First-principles data

Al5C3N [P63mc] by r2SCAN+SOC (remark: The undoped crystal's own electrons and holes change the coefficient by 10 μV/K or more up to 10¹⁸ per cm³ at 900 K, and the second set's often at heavier doping and lower temperature too. Those values hang on the gap, and on giving electrons and holes the same relaxation time. r2SCAN usually makes a gap too narrow. HSE06 gives these bands a gap of 1.62 eV) -> undoped electrical conductivity over relaxation time at 600 K 0.00023 ×10¹⁸ per Ω m s, undoped electrical conductivity over relaxation time at 900 K 0.016 ×10¹⁸ per Ω m s
K3Na3VCl8 [R-3m] by r2SCAN+SOC -> V orbital magnetic moment (spin quantization axis along c) -0.025 μB, orbital magnetic moment of vanadium with spins along the a axis -0.024 μB
baddeleyite-type HfO2, complex formed by sulfur at the oxygen position and fluorine at the oxygen position by r2SCAN (remark: F_O–S_O(+7) is lower with its parts further apart; F_O–S_O(+7) may not be converged; a level of F_O–S_O may be missing) -> metastable (7+/6+) level relative to the valence band maximum 0.39 eV
PbGe5Si2 [Pmm2] by HSE06 -> V/N 24.0 A^3/atom
monoclinic C4H8N2O [P21/c] by r2SCAN+SOC -> spin splitting ΔE_VB 0.00 meV, valence-band spin-splitting constant 0.00 eV Å, conduction-band spin splitting 0.00 meV, k-linear conduction-band spin-splitting coefficient 0.00 eV Å
trigonal KCdScCl6 [P-31c] by r2SCAN+rVV10 -> effective hole mass parallel to the ab plane 6.9 m₀, c-axis hole effective mass 30 m₀
tetragonal TaNb5Ru2 [I4/mmm] by r2SCAN -> reflectance at 450 nm 63 %, reflectance at 550 nm 71 %, reflectance at 633 nm 70 %, reflectance at 650 nm 69 %
hexagonal RbIn2TlSe4 [P-6m2], +1% biaxial strain in the (10-10) plane by PBEsol (remark: doubtful) -> mean electronic dielectric constant ε_∞ 9.363, orientationally averaged refractive index in the long-wavelength limit 3.060
monoclinic Ca2ScMoO6 [P21/c], (001) surface plane, 2 O termination above ScMo, from the bulk band edges by r2SCAN+U -> surface electron affinity 3.71 eV
tetragonal Sc2Ru5GeB2 [P4/mbm] by r2SCAN -> shortest Ru–B bond length 2.19 Å, shortest Ru–Ge bond length 2.57 Å, shortest Sc–B bond length 2.65 Å
orthorhombic MgScGaO4 [Imma] by r2SCAN -> hull distance 36 meV atom⁻¹, atomization energy per atom 5.81 eV/atom, D_calc 4.42 g/cc
P-3m1 Ge2Sb2Te5(0001) on F-43m InP(111)B by r2SCAN+rVV10 -> interfacial work of separation 0.44 J m⁻², shortest nearest-neighbor distance across the interface 3.15 Å, interfacial dipole -0.44 eV